Calculated properties

crystal, space group, theory, result
Sc2ZrZnC, P4/mmm, r2SCAN+SOC, unit-cell volume 90.35 Å³; number of atoms in the cell 5
CaZn2SeO6, R3, DFT-PBEsol, cell volume V (hexagonal axes) 329.5 Å³; number of atoms in the cell 30
YIn2N3, P-3m1, DFT-PBEsol, conventional cell volume (6 atoms) 79.71 Å³
MgPo, F-43m, r2SCAN+rVV10, cell volume 289.8 Å³; number of formula units Z 4
ScPdSi, Pnma, DFT (r2SCAN), conventional cell volume (Z = 4) 198.4 Å³
BiPoI, P-3m1, rev-vdW-DF2, unit cell volume (Z = 2) 238.3 Å³
LiAg3Br4, C2/m, DFT-PBE, unit cell volume 387.4 Å³; number of formula units Z 2
BaOsO5, Imm2, DFT (r2SCAN), unit cell volume (Z = 2) 257.3 Å³
Na2CaCl4, Imma, r2SCAN+rVV10, unit cell volume 747.9 Å³; number of formula units Z 4
Li2MgAl20, Cmmm, DFT (r2SCAN), conventional cell volume (92 atoms) 1489 Å³; volume per atom 16.18 Å³
Pb7S6Se, C2/m, r2SCAN+rVV10, cell volume (28 atoms) 744.7 Å³
omega-Zr, P6/mmm, PET-MAD-S 1.6 (machine-learned potential), volume of the unit cell (3 atoms) 69.71 Å³; volume per atom 23.24 Å³
Cs2Pb2I5Br, I4/mmm, DFT (r2SCAN), volume of the unit cell 987.0 Å³; number of atoms in the cell 20
YHI2, R3m, rVV10, "volume of the unit cell (hexagonal axes, 12 atoms) 322.4 Å³"
CaCr6Sn, Pmma, DFT (r2SCAN), cell volume V 1091 Å³; number of atoms in the cell 64; volume per atom 17.04 Å³
Li2LaIn, Fm-3m, DFT (r2SCAN), cell volume 361.8 Å³; number of formula units Z 4
Ti2TaV3C4, P-3m1, mBEEF, unit cell volume (Z = 1) 115.3 Å³
PrVGe3, P6_3/mmc, DFT-PBE, cell volume 193.2 Å³; number of formula units Z 2
SrPbSn2O6, R3, PBEsol+D3(BJ), unit cell volume (hexagonal axes) 438.7 Å³; number of formula units Z 3
MgAu2Al, Fm-3m, hybrid DFT (HSE06), unit cell volume 268.4 Å³; number of atoms in the cell 16
CdHgZn2Te4, P-42m, Stillinger-Weber (force field), conventional cell volume (8 atoms) 247.9 Å³
AgPaO3, I41/amd, DFT-PBE, cell volume V 693.6 Å³; number of atoms in the cell 40
ZrMoN, P4/nmm, PET-OMAD-S (machine-learned potential), cell volume 78.77 Å³; number of formula units Z 2; volume per atom 13.13 Å³
Ga2SnSi3O11, P1, r2SCAN+D3(BJ), cell volume V (17 atoms) 229.1 Å³
hcp Ta, -, DFT-PBEsol, conventional cell volume (2 atoms) 36.27 Å³; volume per atom 18.13 Å³
BaSrTc2O6, P6_3/mmc, hybrid DFT (HSE06), unit cell volume 267.4 Å³; number of formula units Z 2
Ti2Ni, Fd-3m, DFT (r2SCAN), volume of the conventional unit cell (Z = 32) 1420 Å³
Y2O2(O2), C2/m, r2SCAN+rVV10, volume of the conventional unit cell 153.2 Å³; number of atoms in the cell 12; volume per atom 12.77 Å³
CuZr8N8S5, P2/m, DFT (r2SCAN), unit-cell volume 654.3 Å³; number of atoms in the cell 44
ZrSiC2, R3m, DFT-PBEsol, "unit-cell volume (hexagonal axes, 12 atoms) 157.7 Å³"
ScAgCd2, Fm-3m, DFT-PBEsol, cell volume V (Z = 4) 304.8 Å³
Cr2MoWN4, P2/m, DFT-PBE, cell volume 73.48 Å³; number of atoms in the cell 8; volume per atom 9.184 Å³